Calculated properties

Within r²SCAN with HSE06 band edges, a Mn-for-Ga substitution in Lu₃Ga₅O₁₂ garnet (Wyckoff position 24d at (0.38, 0, 0.25)) is found to have a (-/0) thermodynamic transition level above the valence band edge of 3.34 eV and a (-/0) thermodynamic transition level below the conduction band edge of 1.87 eV.
A F-for-Se substitution in Mg₂P₂Se₆ [R3̄] was studied in DFT-HSE06, where its (0/+) thermodynamic transition level above the valence band edge equals 0.83 eV, its (0/+) thermodynamic transition level below the conduction band edge equals 2.17 eV, its (-/0) thermodynamic transition level above the valence band edge equals 0.83 eV and its (-/0) thermodynamic transition level below the conduction band edge equals 2.17 eV.
A Cl-for-O substitution in sodium zinc phosphate (NaZnPO₄) [P2₁/c] (4e Wyckoff site, (x, y, z) = (0.31, 0.64, 0.09)) was studied in DFT-HSE06, where its (-/+) thermodynamic transition level above the valence band edge equals 3.81 eV and its (-/+) thermodynamic transition level below the conduction band edge equals 2.06 eV.
Within r²SCAN with HSE06 band edges, a Pb-for-Bi substitution in monoclinic Ba₂BiO₆Sb is found to have a (-/+) thermodynamic transition level above the valence band edge of 1.01 eV and a (-/+) thermodynamic transition level below the conduction band edge of 1.79 eV.
Within DFT-HSE06, a Si-for-Al substitution in defect chalcopyrite Al₂HgSe₄ [I4̄] (multiplicity 2, Wyckoff letter c, fractional position 0, 0.5, 0.25) is found to have a (0/+) thermodynamic transition level above the valence band edge of 2.39 eV and a (0/+) thermodynamic transition level below the conduction band edge of 0.02 eV.
A Cr-for-In substitution in AlInP₂ [P4̄m2] was studied in DFT-HSE06, where its (0/+) thermodynamic transition level above the valence band edge equals 0.20 eV, its (0/+) thermodynamic transition level below the conduction band edge equals 2.07 eV, its (-/0) thermodynamic transition level above the valence band edge equals 1.04 eV, its (-/0) thermodynamic transition level below the conduction band edge equals 1.23 eV, its (2-/-) thermodynamic transition level above the valence band edge equals 2.16 eV and its (2-/-) thermodynamic transition level below the conduction band edge equals 0.11 eV.
Within DD-RSH-CAM, an O vacancy defect in O₆ScY₃ [R3̄] (Wyckoff site 18f, x = 0.03, y = 0.21, z = 0.4) (remark: further charges may be stable) is found to have a (2-/-) thermodynamic transition level above the valence band edge of 7.17 eV and a (2-/-) thermodynamic transition level below the conduction band edge of 0.38 eV.
Si on Hf's site next to Si on Hf's site in HfSiO4 [I41/amd] was studied in DFT-r2SCAN (remark: Si_Hf–Si_Hf(+4) may not be converged), where its (3+/4+) thermodynamic transition level above the valence band edge equals -0.64 eV.
Within r²SCAN+rVV10 with HSE06 band edges, a N-for-Te substitution in ClGaTe [Pnnm] (remark: further charges may be stable) is found to have a (-/0) thermodynamic transition level above the valence band edge of 0.83 eV and a (-/0) thermodynamic transition level below the conduction band edge of 2.20 eV.
A Mn-for-Mg substitution in magnesium orthotellurate (Mg₃TeO₆) [R3̄] was studied in r²SCAN with HSE06 band edges, where its (+/2+) thermodynamic transition level above the valence band edge equals 1.61 eV, its (+/2+) thermodynamic transition level below the conduction band edge equals 3.48 eV, its (0/+) thermodynamic transition level above the valence band edge equals 2.66 eV and its (0/+) thermodynamic transition level below the conduction band edge equals 2.44 eV.
A P-for-N substitution in hexagonal boron nitride was studied in DFT-HSE06, where its (0/+) thermodynamic transition level above the valence band edge equals 0.49 eV, its (0/+) thermodynamic transition level below the conduction band edge equals 5.03 eV, its (-/0) thermodynamic transition level above the valence band edge equals 4.90 eV, its (-/0) thermodynamic transition level below the conduction band edge equals 0.62 eV, its (2-/-) thermodynamic transition level above the valence band edge equals 5.50 eV and its (2-/-) thermodynamic transition level below the conduction band edge equals 0.02 eV.
Interstitial Er in ErCuS2 [Pnma] was studied in DFT-HSE06 (remark: 4f levels left out), where its (2+/3+) thermodynamic transition level above the valence band edge equals 1.65 eV, its (2+/3+) thermodynamic transition level below the conduction band edge equals 1.00 eV, its (+/2+) thermodynamic transition level above the valence band edge equals 2.04 eV and its (+/2+) thermodynamic transition level below the conduction band edge equals 0.62 eV.
A P vacancy defect in AsMg₂P₃Si₂ [C2] (multiplicity 4, Wyckoff letter c, fractional position 0.25, 0.26, 0.71) was studied in DD-RSH-CAM, where its (-/0) thermodynamic transition level above the valence band edge equals 1.45 eV and its (-/0) thermodynamic transition level below the conduction band edge equals 0.64 eV.
A F-for-Te substitution in zinc telluride (ZnTe) [P6₃mc] (2b position, fractional coordinates 1/3, 2/3, 0.84) was studied in r²SCAN+rVV10 with HSE06 band edges, where its (-/+) thermodynamic transition level above the valence band edge equals 1.21 eV and its (-/+) thermodynamic transition level below the conduction band edge equals 1.11 eV.
Within DFT-HSE06, a S-on-Hg antisite in CdHg₃S₄ [Pmn2₁] (4b position, fractional coordinates 0.25, 0.33, 0.5) (remark: further charges may be stable) is found to have a (+/2+) thermodynamic transition level above the valence band edge of 0.25 eV, a (+/2+) thermodynamic transition level below the conduction band edge of 0.64 eV, a (0/+) thermodynamic transition level above the valence band edge of 0.60 eV and a (0/+) thermodynamic transition level below the conduction band edge of 0.29 eV.
A pair made of a Zn-on-Ga antisite and a Hf-for-In substitution in IGZO (InGaZnO₄) [P2/m] (ordered alloy) was studied in DFT-HSE06, where its (0/+) thermodynamic transition level above the valence band edge equals 0.37 eV and its (0/+) thermodynamic transition level below the conduction band edge equals 2.61 eV.